Simulation summary

compound; symmetry; case; functional; remark; result
Heusler SnHfRu2; Fm-3m; -; r2SCAN; without LO-TO splitting; maximum zone-center phonon frequency (no LO-TO splitting) 222 cm^-1
orthorhombic Co4HfSc3; Pmmm; (011) facet, outermost layer half a layer of ScCo, subsurface ScCo and HfCo; r2SCAN; -; "outward shift δz of outer Sc atoms with respect to mid-slab -0.21 Å; outward shift δz of outer Co atoms with respect to mid-slab -0.29 Å"